1. cubic spinel CuIn5S8: r2SCAN+rVV10 cell volume 1220 Å³, number of atoms in the cell 56
2. C3H12GaN (space group R3m): r2SCAN+D3(BJ) volume of the unit cell (hexagonal axes) 468.8 Å³, number of atoms in the cell 51
3. EuScNi4B4 (space group P4mm): PBE+U unit cell volume 120.0 Å³, number of formula units Z 1
4. trigonal Cd5 Cl10 S4 Zr2 (space group P-3m1, no. 164): HSE06+D3 unit-cell volume 494.1 Å³, number of atoms in the cell 21
5. hexagonal N3 Nb2 Ta1 (space group P-6m2, no. 187): r2SCAN unit cell volume 65.10 Å³, number of formula units Z 1
6. tetragonal F8 Ge1 Pb1 (space group P4_2/m, no. 84): r2SCAN volume of the unit cell 331.2 Å³, number of atoms in the cell 20
7. AlSc2Hf (space group P4/mmm): PET-MAD-S 1.6 (machine-learned potential) unit-cell volume 85.88 Å³, number of atoms in the cell 4
8. tetragonal Ga1 Ti3 Zn2 (space group P4/mmm, no. 123): PET-MAD-S 1.6 (machine-learned potential) unit-cell volume 91.55 Å³, number of formula units Z 1
9. orthorhombic B1 F6 Lu1 (space group Pnma, no. 62): r2SCAN volume of the conventional unit cell (32 atoms) 413.8 Å³
10. monoclinic Ni6 Sc4 Ti1 V1 (space group C2/m, no. 12): r2SCAN+rVV10 cell volume V (24 atoms) 351.1 Å³
11. hexagonal As1 Au1 O2 Ti4 (space group P-6m2, no. 187): PBEsol unit cell volume 103.4 Å³, number of atoms in the cell 8
12. ilmenite ZnSnO3: PET-MAD-S 1.6 (machine-learned potential) unit cell volume (hexagonal axes) 341.9 Å³, number of formula units Z 6
13. PdPt2Au (space group R-3m): r2SCAN conventional cell volume (hexagonal axes) 188.6 Å³, number of atoms in the cell 12
14. monoclinic Bi1 S1 Sb1 Te2 (space group C2/m, no. 12): HSE06+D3(BJ) cell volume V (Z = 4) 583.1 Å³, volume per atom 29.15 Å³
15. Rb5Ag42 (space group Cmmm): r2SCAN+rVV10 unit cell volume 2333 Å³, number of formula units Z 2
16. monoclinic Ge1 In2 Li2 S6 (space group Cc, no. 9): r2SCAN cell volume 1012 Å³, number of formula units Z 4